Calculated properties

Compound; Space group; Theory; Worst-axis resistivity scaling figure of merit ρ0 × λ [×10⁻¹⁶ Ω m²]
orthorhombic TiCoCu; Cmcm, orthorhombic; r²SCAN; 16.2
monoclinic SrAg₁₁Zn; C2/m, monoclinic; r²SCAN; 16.3
LaPtAs; P63/mmc; r²SCAN; 90.7
monoclinic Pd₂PtSe₆; C2/m, monoclinic; r2SCAN+rVV10; 218
Fe2P-type Pt2Ge; P-62m; r²SCAN; 26.5
orthorhombic MoMn₂P; Cmcm, orthorhombic; r²SCAN; 53.1
tetragonal Ti₃TaPd₂; P4/mmm, tetragonal; r²SCAN; 31.8
LaMg4Sn2; P42/mnm; r²SCAN; 28.1